DFT results

ScMo₂ (Fd3̄m)
functional: DFT (r2SCAN)
nearest neighbours (Mo–Mo): 2.68 Å
nearest neighbours (Sc–Mo): 3.14 Å

MgZr₂Ge₂ (P4/mbm)
functional: DFT (r2SCAN)
permittivity at 633 nm (ε1): 8.7
permittivity at 633 nm (ε2): 20

Ba₂PdTiO₆ (Fm3̄m), conduction electrons
functional: HSE06 with spin–orbit coupling
highest power factor over relaxation time (300 K): 39 ×10¹⁰ W/(m K² s)
highest power factor over relaxation time (600 K): 71 ×10¹⁰ W/(m K² s)
highest power factor over relaxation time (900 K): 98 ×10¹⁰ W/(m K² s)

Na₂BeF₄ (P2₁/c)
functional: r2SCAN shifted to the HSE06 gap
refractive index at long wavelengths: 1.31
electronic permittivity: 1.72
refractive index at 589 nm: 1.32
birefringence at long wavelengths: 0.001
birefringence at 589 nm: 0.001
Abbe number: 120

Ga₂STe₂ (I4₁md)
functional: DFT-PBEsol
remark: without LO-TO splitting
highest zone-center phonon frequency: 361 cm⁻¹

Li₃AlSb₂(112) surface (I4̄2d)
functional: DFT (r2SCAN)
remark: may be polar
surface energy: 0.46 J/m²

Cs₃Rb₂H₅ (C2/m)
functional: r2SCAN+rVV10 shifted to the HSE06 gap
refractive index at long wavelengths: 1.69
electronic permittivity: 2.87
refractive index at 589 nm: 1.75
birefringence at long wavelengths: 0.020
birefringence at 589 nm: 0.023
Abbe number: 14

Sc₂BiSe (R3̄m)
functional: DFT (r2SCAN)
plasma frequency: 3.64 eV
rms Fermi velocity: 4.78 ×10⁵ m/s
resistivity times mean free path: 18.3 ×10⁻¹⁶ Ω m²
lowest plasma frequency: 2.89 eV
highest plasma frequency: 3.97 eV
resistivity times mean free path along best axis: 15.6 ×10⁻¹⁶ Ω m²

MgZnSe₂ (R3m), ε_biax = +3% in the (0001) plane
functional: PET-OMat-S (machine-learned potential)
energy relative to the unstrained cell: 12.87 meV/atom
mean in-plane stress, positive in tension: 2.607 GPa

C15 LuFe₂ (Fd3̄m)
functional: rev-vdW-DF2
formation energy: -0.19 eV per atom

U₂ZrS₅ (Pnma)
functional: DFT (r2SCAN)
density: 7.13 g/cm³

Re₅Tc₄Ge (Amm2)
functional: DFT (r2SCAN)
remark: with spin-orbit coupling
energy above competing phases: 41 meV/atom

TmNiB₄(211) surface (Pbam), terminated by TmNiB₄ over TmNiB₄
functional: DFT (r2SCAN)
tensile surface stress averaged over directions: 2.6 N/m

Sc₃InS₆ (R3)
functional: WC
formation energy: -1.60 eV per atom

BaSb (P6̄m2)
functional: r2SCAN+rVV10 and r2SCAN
remark: signs depend on the cell's orientation
piezoelectric strain coefficient (d22): -3.5 pC/N

CuC₆O₄N₈H₄ (P1̄)
functional: r2SCAN with spin–orbit coupling
orbital moments (spins along [0.01 1 0.02], Cu): 0.021 μB
orbital moments (spins along [−0.47 0.23 1], Cu): 0.027 μB